DFT results

When Li2RuO3 (lithium ruthenate) (space group P2_1/m, #11) (no spin) is calculated with DFT-r2SCAN, the formation energy is -1.70 eV per atom.
We ran r2SCAN+D3 on BeCH4Br2 (space group Ama2) and found that its volume is 15.8 Å³ per atom.
We ran DFT-r2SCAN on GaAsP2O8 (space group C2, #5) and found that its volume is 11.9 Å³ per atom.
When 3R-silver indium oxide is calculated with DFT-r2SCAN, the energy above competing phases is -31 meV/atom.
When ordered AgI0.5Br0.5 (space group Pmmm, #47) is calculated with r2SCAN+rVV10, the density is 6.81 g/cm³ and the cohesive energy is 2.66 eV/atom.
We ran DFT-PBEsol on rock-salt NaF (space group Fm-3m) (-1% uniaxial strain along [110]) and found that its electron effective mass is 0.56 electron masses.
We ran DFT-HSE06 on ZnSbF7 (space group Imma, #74) and found that its calculated least direct gap is 5.65 eV and its calculated band gap with spin-orbit coupling is 5.65 eV.
When CaEu2H6 (space group P-6) is calculated with the free ion's multiplets, the free f ion's effective moment at 300 K is 7.9 μB.
We ran DFT-r2SCAN on Sc3FeAl3Si2 (space group P-62m) (no spin) and found that its density is 3.66 g/cm³, its cohesive energy is 4.74 eV/atom and its states at Fermi level is 0.25 per eV per atom.
We ran DFT-PBEsol on HgTe (space group F-43m) and found that its lattice constant a is 6.516 Å, its density is 7.879 g/cm³, its mean distance to the nearest neighbour is 2.822 Å and its mean distance from Hg to its 4 nearest neighbours is 2.822 Å. Experimentally, HgTe (F-43m) has a = 6.453 Å (zincblende, 300 K) and a density of 8.09 g/cm³ (coloradoite, calculated from X-ray cell).
When LiAlS2 (lithium aluminum disulfide) (space group Pna2_1, #33) is calculated with DFT-r2SCAN, the formation energy is -1.48 eV per atom.
We ran r2SCAN+rVV10 on Rb3Re3AuAs3 (rubidium rhenium gold arsenide) (space group P6_3/m, #176) and found that its density is 7.30 g/cm³, its energy above competing phases is 145 meV/atom, its cohesive energy is 4.19 eV/atom and its states at Fermi level is 0.32 per eV per atom.
When zinc blende Si0.5Ge0.5 (space group F-43m, #216) (at 1.5 GPa) is calculated with DFT (LDA), the calculated band gap is 0.47 eV. Measurements on Si0.5Ge0.5 (alloy, amorphous) find an optical gap of 1.45 eV (film, hydrogenated a-Si,Ge:H, about 50 at.% Ge, glow discharge, Tauc plot).
We ran DFT-PBE on perovskite barium hafnium sulfide and found that its density is 5.51 g/cm³, its energy above competing phases is -20 meV/atom and its cohesive energy is 5.36 eV/atom.
We ran r2SCAN+rVV10 on GaSiCl3 (space group P2/m, #10) and found that its formation energy is -1.04 eV per atom.
We ran DFT-PBE on Ti6Co3Al7 (space group Pmm2) and found that its calculated band gap is 0.00 eV.